First-principles data

- tetragonal Mg6ZnVO8 (space group P4/mmm, #123): r2SCAN+U shifted to the HSE06 gap n_∞ 1.81, electronic part of the relative permittivity (ε_el) 3.28, refractive index at 589 nm 1.84, long-wavelength Δn 0.020, Δn(589 nm) 0.026, E_onset (direct absorption, α = 1/μm) 4.87 eV
- SrSnO2 (space group Pmmn): r2SCAN+rVV10 shifted to the HSE06 gap n_∞ 2.26, electronic part of the relative permittivity (ε_el) 5.12, long-wavelength Δn 0.393, Δn(589 nm) 0.172, E_onset (direct absorption, α = 1/μm) 1.89 eV, calculated excess of the optical onset over the energy gap 0.10 eV